r2SCAN meta-GGA gives Cu1 Pd1 Pt1 Sn1 (I-4m2) a 4d-projected electron count per Pd site in the occupied bands of 9.4, an occupied Pd 4d band centre relative to E_F of -3.58 eV, a 5d-projected electron count per Pt site in the occupied bands of 9.1, an occupied Pt 5d band centre relative to E_F of -3.77 eV, a 3d-projected electron count per Cu site in the occupied bands of 9.8 and an occupied Cu 3d band centre relative to E_F of -2.85 eV.